DFT results

At the PET-MAD-S 1.6 (machine-learned potential) level, Sn$_5$SiGe$_6$ in P31m shows a conventional cell volume (Z = 1) of 330.3 Å³.
According to EAM (force field), intermetallic Ta$_2$Mo$_5$Co in Pmmm has a unit-cell volume of 125.8 Å³, a number of formula units Z of 1 and a volume per atom of 15.72 Å³.
According to r²SCAN, PtAg2 in P2/m has a volume of the conventional unit cell (12 atoms) of 197.6 Å³.
At the r2SCAN+U level, the lead copper oxide Pb$_3$Cu$_2$O$_4$ in Im$\bar{3}$m shows a unit-cell volume (Z = 4) of 918.0 Å³.
According to GGA-PBE, V$_4$Co$_6$BGe$_6$ in P$\bar{3}$1m has a unit-cell volume of 217.4 Å³, a number of formula units Z of 1 and a volume per atom of 12.79 Å³.
At the r²SCAN level, the calcium nickel silicide CaNi$_2$Si$_2$ in I4/mmm shows a conventional cell volume of 151.4 Å³ and a number of formula units Z of 2.
According to SevenNet-0 (machine-learned potential), the yttrium hafnium carbide YHfC$_4$ in Pmmm has a cell volume (6 atoms) of 62.08 Å³ and a volume per atom of 10.35 Å³.
At the LDA level, the indium rhodium nickel carbide InRh$_2$NiC in P4/mmm shows a unit-cell volume (5 atoms) of 62.25 Å³.
At the r²SCAN level, Lu$_2$SbTe in C2/m shows a volume of the unit cell (8 atoms) of 222.2 Å³.
According to PET-OMat-S (machine-learned potential), intermetallic La$_3$Pt$_2$ in R$\bar{3}$ has a cell volume (hexagonal axes) of 1267 Å³, a number of formula units Z of 9 and a volume per atom of 28.15 Å³.
According to r²SCAN, intermetallic TiNi$_2$Rh in P4/mmm has a volume of the conventional unit cell of 49.32 Å³ and a number of atoms in the cell of 4.
According to r²SCAN, the magnesium bismuth oxide MgBi$_2$O$_6$ in P$\bar{3}$1m has a cell volume V of 115.9 Å³ and a number of formula units Z of 1.
According to r²SCAN, ZrSiSb in P4/nmm has a unit cell volume of 122.3 Å³ and a number of atoms in the cell of 6.
According to r²SCAN, intermetallic SrZn$_5$ in Pnma has a unit cell volume of 449.3 Å³, a number of formula units Z of 4 and a volume per atom of 18.72 Å³.
At the r2SCAN+U+rVV10 level, the cesium rubidium cobalt iodide CsRbCoI$_4$ in P2$_1$/m shows a volume of the unit cell of 606.9 Å³ and a number of formula units Z of 2.
At the r²SCAN level, the potassium lithium scandium bromide K$_2$LiScBr$_6$ in I4/m shows a unit cell volume of 593.4 Å³ and a number of atoms in the cell of 20.
At the r2SCAN+U level, Cs2SrCo3F12 in C2/m shows a unit-cell volume of 581.4 Å³, a number of formula units Z of 2 and a volume per atom of 16.15 Å³.
According to r2SCAN+rVV10, the platinum titanium telluride PtTi$_2$Te$_4$ in Cm has a cell volume V of 353.9 Å³ and a number of atoms in the cell of 14.
According to r²SCAN, the barium strontium zinc hydride Ba$_3$SrZn$_3$H$_{14}$ in P31m has a unit cell volume of 285.1 Å³ and a number of formula units Z of 1.
At the r²SCAN level, intermetallic ScHf$_5$ in P$\bar{6}$2m shows a volume of the unit cell (Z = 1) of 135.2 Å³.
According to MEAM (force field), Cu3Au-type Cu$_3$Pt has a unit cell volume (4 atoms) of 50.87 Å³.
According to AM05, rhombohedral Sb has a unit-cell volume (hexagonal axes) of 180.4 Å³, a number of atoms in the cell of 6 and a volume per atom of 30.06 Å³.
According to r²SCAN, rock salt YAs has a unit-cell volume of 197.6 Å³, a number of formula units Z of 4 and a volume per atom of 24.70 Å³.
According to r²SCAN, the scandium selenide Sc$_2$Se in P$\bar{3}$m1 has a volume of the unit cell (3 atoms) of 68.35 Å³.